First-principles data

r2SCAN meta-GGA run on TiRuPtGa [I-4m2] finished: ε_2^inter(0.5 eV) = 2.3, ε_2^inter(0.75 eV) = 4.5, ε_2^inter(1 eV) = 9.9, ε_2^inter(1.25 eV) = 15, ε_2^inter(1.5 eV) = 16, ε_2^inter(2 eV) = 24
r²SCAN+rVV10 run on Ba2SiAsP [Pmmn] finished: ε_2^inter(0.5 eV) = 51, ε_2^inter(0.75 eV) = 13, ε_2^inter(1 eV) = 6.6, ε_2^inter(1.25 eV) = 4.6, ε_2^inter(1.5 eV) = 4.8, ε_2^inter(2 eV) = 4.7
r2SCAN meta-GGA run on Pd4Mg8Sr [I4/mmm] finished: ε_2^inter(3 eV) = 5.6, ε_2^inter(5 eV) = 3.5
r2SCAN meta-GGA run on Ga2NiLa6 [P-62m] finished: ε_2^inter(3 eV) = 9.8, ε_2^inter(5 eV) = 5.4
r2SCAN meta-GGA run on Au5RhMg2 [Pbam] finished: ε_2^inter(3 eV) = 11, ε_2^inter(5 eV) = 5.3
r2SCAN meta-GGA run on SnNi2LaN [Cmcm] finished: ε_2^inter(3 eV) = 9.2, ε_2^inter(5 eV) = 7.1
r2SCAN meta-GGA run on Al5Ir2 [Cccm] finished: ε_2^inter(0.5 eV) = 28, ε_2^inter(0.75 eV) = 24, ε_2^inter(1 eV) = 22, ε_2^inter(1.25 eV) = 19, ε_2^inter(1.5 eV) = 16, ε_2^inter(2 eV) = 17
r2SCAN meta-GGA run on Al3AuPd2 [P4/mmm] finished: ε_2^inter(0.5 eV) = 31, ε_2^inter(0.75 eV) = 11, ε_2^inter(1 eV) = 5.4, ε_2^inter(1.25 eV) = 4.0, ε_2^inter(1.5 eV) = 4.4, ε_2^inter(2 eV) = 14